We ran r2SCAN on PdPtF6 in R-3 (at 300 K) and found that its frequency at 50% cumulative lattice thermal conductivity for 100 nm grains is 62 cm⁻¹ and its frequency at 90% cumulative lattice thermal conductivity for 100 nm grains is 114 cm⁻¹. We ran r²SCAN+rVV10 on NiBSe3 in C2/m (at 600 K) and found that its frequency at 50% cumulative lattice thermal conductivity for 100 nm grains is 68 cm⁻¹ and its frequency at 90% cumulative lattice thermal conductivity for 100 nm grains is 140 cm⁻¹. We ran r2SCAN on PbPdF4 in I4/mcm (at 300 K) and found that its frequency at 50% cumulative lattice thermal conductivity for 100 nm grains is 46 cm⁻¹ and its frequency at 90% cumulative lattice thermal conductivity for 100 nm grains is 221 cm⁻¹. We ran r²SCAN+U on Ba3Fe2PtO9 in P63mc (at 300 K) and found that its frequency at 50% cumulative lattice thermal conductivity for 100 nm grains is 61 cm⁻¹ and its frequency at 90% cumulative lattice thermal conductivity for 100 nm grains is 194 cm⁻¹. We ran r2SCAN on Er2SiO4S in Cmce (at 300 K) and found that its frequency at 50% cumulative lattice thermal conductivity for 100 nm grains is 61 cm⁻¹ and its frequency at 90% cumulative lattice thermal conductivity for 100 nm grains is 268 cm⁻¹. We ran r²SCAN+rVV10 on aluminum oxide chloride in Pmmn (at 300 K) and found that its frequency at 50% cumulative lattice thermal conductivity for 100 nm grains is 132 cm⁻¹ and its frequency at 90% cumulative lattice thermal conductivity for 100 nm grains is 389 cm⁻¹. When Ag2CdP2S6 in C2/c (at 300 K) is calculated with r²SCAN+rVV10, the frequency at 50% cumulative lattice thermal conductivity for 100 nm grains is 36 cm⁻¹ and the frequency at 90% cumulative lattice thermal conductivity for 100 nm grains is 144 cm⁻¹. We ran r2SCAN on holmium oxysulfide in P-3m1 (at 600 K) and found that its frequency at 50% cumulative lattice thermal conductivity for 100 nm grains is 87 cm⁻¹ and its frequency at 90% cumulative lattice thermal conductivity for 100 nm grains is 181 cm⁻¹. When beta-copper tetraborate (at 300 K) is calculated with r2SCAN, the frequency at 50% cumulative lattice thermal conductivity for 100 nm grains is 178 cm⁻¹ and the frequency at 90% cumulative lattice thermal conductivity for 100 nm grains is 486 cm⁻¹. When Ba2Mn2O5 in Pbam (at 300 K) is calculated with r²SCAN+U, the frequency at 50% cumulative lattice thermal conductivity for 100 nm grains is 80 cm⁻¹ and the frequency at 90% cumulative lattice thermal conductivity for 100 nm grains is 261 cm⁻¹. When Sr2FeAsO6 in Fm-3m (at 300 K) is calculated with r²SCAN+U, the frequency at 50% cumulative lattice thermal conductivity for 100 nm grains is 127 cm⁻¹ and the frequency at 90% cumulative lattice thermal conductivity for 100 nm grains is 288 cm⁻¹. We ran r2SCAN on Ba2Nb2O7 in C2/m (at 300 K) and found that its frequency at 50% cumulative lattice thermal conductivity for 100 nm grains is 45 cm⁻¹ and its frequency at 90% cumulative lattice thermal conductivity for 100 nm grains is 259 cm⁻¹. We ran r2SCAN on Ag2Mn2AlS6 in C2/m (at 300 K) and found that its frequency at 50% cumulative lattice thermal conductivity for 100 nm grains is 130 cm⁻¹ and its frequency at 90% cumulative lattice thermal conductivity for 100 nm grains is 256 cm⁻¹. We ran r²SCAN+U on ZnNiF4 in Cmmm (at 300 K) and found that its frequency at 50% cumulative lattice thermal conductivity for 100 nm grains is 111 cm⁻¹ and its frequency at 90% cumulative lattice thermal conductivity for 100 nm grains is 234 cm⁻¹. When SrAcAl3O7 in Cmm2 (at 300 K) is calculated with r2SCAN, the frequency at 50% cumulative lattice thermal conductivity for 100 nm grains is 62 cm⁻¹ and the frequency at 90% cumulative lattice thermal conductivity for 100 nm grains is 379 cm⁻¹. We ran r2SCAN on Nd2SiO5 in P21/c (at 600 K) and found that its frequency at 50% cumulative lattice thermal conductivity for 100 nm grains is 61 cm⁻¹ and its frequency at 90% cumulative lattice thermal conductivity for 100 nm grains is 265 cm⁻¹. When Nd2SnS5 in Pbam (at 600 K) is calculated with r2SCAN, the frequency at 50% cumulative lattice thermal conductivity for 100 nm grains is 70 cm⁻¹ and the frequency at 90% cumulative lattice thermal conductivity for 100 nm grains is 149 cm⁻¹. We ran r²SCAN+U on Zn2CoWO6 in R3 (at 300 K) and found that its frequency at 50% cumulative lattice thermal conductivity for 100 nm grains is 73 cm⁻¹ and its frequency at 90% cumulative lattice thermal conductivity for 100 nm grains is 289 cm⁻¹. When 14H-carborundum in P3m1 (at 300 K) is calculated with r2SCAN, the frequency at 50% cumulative lattice thermal conductivity for 100 nm grains is 298 cm⁻¹ and the frequency at 90% cumulative lattice thermal conductivity for 100 nm grains is 459 cm⁻¹. When Er2S3 in Pnma (at 600 K) is calculated with r2SCAN, the frequency at 50% cumulative lattice thermal conductivity for 100 nm grains is 61 cm⁻¹ and the frequency at 90% cumulative lattice thermal conductivity for 100 nm grains is 128 cm⁻¹. When spinel zinc cobaltite (at 300 K) is calculated with r²SCAN+U, the frequency at 50% cumulative lattice thermal conductivity for 100 nm grains is 139 cm⁻¹ and the frequency at 90% cumulative lattice thermal conductivity for 100 nm grains is 335 cm⁻¹. We ran r²SCAN+rVV10 on Cs3Ca2MgCl9 in P-3m1 (at 300 K) and found that its frequency at 50% cumulative lattice thermal conductivity for 100 nm grains is 73 cm⁻¹ and its frequency at 90% cumulative lattice thermal conductivity for 100 nm grains is 232 cm⁻¹. When Cu(HSeO3)2 in P21/c (at 300 K) is calculated with r²SCAN+rVV10, the frequency at 50% cumulative lattice thermal conductivity for 100 nm grains is 54 cm⁻¹ and the frequency at 90% cumulative lattice thermal conductivity for 100 nm grains is 236 cm⁻¹. We ran r2SCAN on tellurium(VI) oxide in Pnna (at 300 K) and found that its frequency at 50% cumulative lattice thermal conductivity for 100 nm grains is 85 cm⁻¹ and its frequency at 90% cumulative lattice thermal conductivity for 100 nm grains is 219 cm⁻¹. When CaMn8S16 in P-3m1 (at 300 K) is calculated with r²SCAN+rVV10, the frequency at 50% cumulative lattice thermal conductivity for 100 nm grains is 84 cm⁻¹ and the frequency at 90% cumulative lattice thermal conductivity for 100 nm grains is 177 cm⁻¹. We ran r²SCAN+U on orthorhombic dysprosium orthochromite (at 300 K) and found that its frequency at 50% cumulative lattice thermal conductivity for 100 nm grains is 79 cm⁻¹ and its frequency at 90% cumulative lattice thermal conductivity for 100 nm grains is 297 cm⁻¹. We ran r2SCAN on La3CuO6 in P2/m (at 600 K) and found that its frequency at 50% cumulative lattice thermal conductivity for 100 nm grains is 77 cm⁻¹ and its frequency at 90% cumulative lattice thermal conductivity for 100 nm grains is 374 cm⁻¹. We ran r²SCAN+rVV10 on Sr3US6 in R-3c (at 600 K) and found that its frequency at 50% cumulative lattice thermal conductivity for 100 nm grains is 43 cm⁻¹ and its frequency at 90% cumulative lattice thermal conductivity for 100 nm grains is 289 cm⁻¹. When AlVO4 in C2/m (at 600 K) is calculated with r2SCAN, the frequency at 50% cumulative lattice thermal conductivity for 100 nm grains is 132 cm⁻¹ and the frequency at 90% cumulative lattice thermal conductivity for 100 nm grains is 466 cm⁻¹. We ran r2SCAN on M′-samarium orthotantalate (at 600 K) and found that its frequency at 50% cumulative lattice thermal conductivity for 100 nm grains is 82 cm⁻¹ and its frequency at 90% cumulative lattice thermal conductivity for 100 nm grains is 421 cm⁻¹. We ran r²SCAN+rVV10 on Cs3Nb2Cl9 in P63/mmc (at 300 K) and found that its frequency at 50% cumulative lattice thermal conductivity for 100 nm grains is 30 cm⁻¹ and its frequency at 90% cumulative lattice thermal conductivity for 100 nm grains is 81 cm⁻¹. We ran r²SCAN+rVV10 on SrGe2P2 in R-3m (at 600 K) and found that its frequency at 50% cumulative lattice thermal conductivity for 100 nm grains is 78 cm⁻¹ and its frequency at 90% cumulative lattice thermal conductivity for 100 nm grains is 126 cm⁻¹.